Crystal	Symmetry	System	Method	Remark	Result
AlInP2	I-42d	P-on-In antisite (P_In)	r²SCAN with HSE06 band edges	-	transition level above valence band (+2/+1) 0.92 eV; transition level below conduction band (+2/+1) 1.44 eV; transition level above valence band (+1/0) 1.28 eV; transition level below conduction band (+1/0) 1.07 eV; transition level above valence band (0/-1) 2.00 eV; transition level below conduction band (0/-1) 0.35 eV
In2Se2S	C2/m	vacant S site (Va_S)	HSE06	further charges may be stable; The perfect crystal gains by a distortion that a defect or a carrier set off in another calculation, so it is probably unstable at 0 K, and these numbers are for the undistorted form	transition level above valence band (+2/0) 1.06 eV; transition level below conduction band (+2/0) 0.93 eV
Ge2ON2	Cmc21	C on O's site	HSE06	further charges may be stable	transition level above valence band (0/-1) 3.78 eV; transition level below conduction band (0/-1) 0.65 eV
sillenite TiBi12O20	-	O interstitial (O_i)	HSE06	-	transition level above valence band (+2/0) 0.86 eV; transition level below conduction band (+2/0) 2.67 eV; transition level above valence band (0/-2) 1.57 eV; transition level below conduction band (0/-2) 1.96 eV
zinc-blende SiGe	-	vacant Ge site complexed with a P-for-Si substitution (Va_Ge–P_Si), ordered mixed crystal	HSE06	P_Si–v_Ge(0) can rearrange into a lower defect; P_Si–v_Ge(-1) can rearrange into a lower defect	transition level above valence band (0/-1) 0.38 eV; transition level below conduction band (0/-1) 0.71 eV
Be4Te3Se	P-4m2	H interstitial defect (H_i)	DD-RSH-CAM	-	transition level above valence band (+1/-1) 1.13 eV; transition level below conduction band (+1/-1) 1.78 eV
monoclinic cobalt diarsenide	-	Te-for-As substitution (Te_As), 4e site (0.35, 0.63, 0.13)	r²SCAN with HSE06 band edges	-	transition level above valence band (+1/0) 0.27 eV; transition level below conduction band (+1/0) 0.01 eV
SnGa4O7	Pmn21	Cr-for-Ga substitution (Cr_Ga), 4b site (0.24, 0.68, 0.02)	HSE06	further charges may be stable	transition level above valence band (+1/0) 1.27 eV; transition level below conduction band (+1/0) 2.63 eV; transition level above valence band (0/-1) 3.62 eV; transition level below conduction band (0/-1) 0.28 eV
ZnMg2O3	P-3m1	Al-for-Zn substitution (Al_Zn)	r²SCAN with HSE06 band edges	-	transition level above valence band (+1/0) 4.94 eV; transition level below conduction band (+1/0) 0.02 eV
chalcopyrite BeGeN2	-	Ge interstitial (Ge_i)	r²SCAN with HSE06 band edges	-	transition level above valence band (+3/+2) 3.10 eV; transition level below conduction band (+3/+2) 1.36 eV; transition level above valence band (+2/0) 3.28 eV; transition level below conduction band (+2/0) 1.18 eV
Ca3B2N4	Pnnm	H interstitial defect (H_i)	r²SCAN with HSE06 band edges	-	transition level above valence band (+1/-1) 2.44 eV; transition level below conduction band (+1/-1) 1.13 eV
ferroelectric orthorhombic hafnium oxide	-	Ta-for-Hf substitution complexed with a La-for-Hf substitution (Ta_Hf–La_Hf)	r2SCAN	some electrons of La_Hf–Ta_Hf(-4) may be the host's own; La_Hf–Ta_Hf(-4) may not be converged; some electrons of La_Hf–Ta_Hf(-5) may be the host's own; La_Hf–Ta_Hf(-5) may not be converged	transition level above valence band (-4/-5) 4.90 eV
GaCd2AgSe4	I-42m	vacant Ga site (Va_Ga)	r²SCAN+rVV10 with HSE06 band edges	further charges may be stable	transition level above valence band (+2/0) 0.15 eV; transition level below conduction band (+2/0) 1.29 eV; transition level above valence band (0/-1) 0.79 eV; transition level below conduction band (0/-1) 0.66 eV; transition level above valence band (-1/-2) 0.95 eV; transition level below conduction band (-1/-2) 0.49 eV
strontium magnesium molybdate	I4/m	Li-for-Sr substitution (Li_Sr)	HSE06	-	transition level above valence band (+1/-1) 1.01 eV; transition level below conduction band (+1/-1) 2.53 eV
Y4GeTe4	C2/m	Ge interstitial (Ge_i)	r²SCAN+rVV10 with HSE06 band edges	further charges may be stable	transition level above valence band (+2/+1) 0.14 eV; transition level below conduction band (+2/+1) 0.03 eV; transition level above valence band (+1/0) 0.17 eV; transition level below conduction band (+1/0) 0.01 eV
WLu2O6	P2/c	Lu interstitial (Lu_i)	r²SCAN with HSE06 band edges	-	transition level above valence band (+3/+2) 3.42 eV
AuSeO3Cl	P-1	F-for-O substitution (F_O), on the 2i (0.34, 0.65, 0.05) site	HSE06	-	transition level above valence band (+1/0) 1.66 eV; transition level below conduction band (+1/0) 1.09 eV; transition level above valence band (0/-1) 2.71 eV; transition level below conduction band (0/-1) 0.04 eV
glassy O-Sr-Ti (20 at.% Sr and 20 at.% Ti, balance O)	-	In-for-Ti substitution (In_Ti), site-averaged	HSE06	this method failed its lab check; a learned potential made the glass; the carrier often lies away from the defect	transition level above valence band (-1/-2) 4.30 eV; transition level below conduction band (-1/-2) 0.50 eV
indium gallium zinc oxide	Cmcm	Si-for-Ga substitution (Si_Ga)	r²SCAN with HSE06 band edges	-	transition level above valence band (+1/0) 2.72 eV; transition level below conduction band (+1/0) 0.02 eV
hexagonal Li3P	P63/mmc	V on Li's site, site 4f at 1/3 2/3 0.58	HSE06	-	transition level above valence band (+2/+1) 0.16 eV; transition level below conduction band (+2/+1) 1.14 eV; transition level above valence band (+1/0) 1.27 eV; transition level below conduction band (+1/0) 0.04 eV
rock-salt strontium oxide	-	vacant Sr site (Va_Sr)	r²SCAN with HSE06 band edges	-	transition level above valence band (-1/-2) 1.35 eV; transition level below conduction band (-1/-2) 3.45 eV
Ti2HfCaO7	P-1	vacant Ca site (Va_Ca), on the 2i (0.0, 0.25, 0.01) site	HSE06	-	transition level above valence band (+4/+2) 0.46 eV; transition level below conduction band (+4/+2) 4.17 eV; transition level above valence band (+2/+1) 1.20 eV; transition level below conduction band (+2/+1) 3.43 eV
wurtzite gallium arsenide	-	Ga-on-As antisite (Ga_As)	HSE06	-	transition level above valence band (-1/-2) 0.78 eV; transition level below conduction band (-1/-2) 0.56 eV
BaSb2Se4	P21/c	N-for-Se substitution (N_Se), 4e site (0.4, 0.08, 0.4)	r²SCAN+rVV10 with HSE06 band edges	further charges may be stable	transition level above valence band (+1/-1) 0.11 eV; transition level below conduction band (+1/-1) 1.54 eV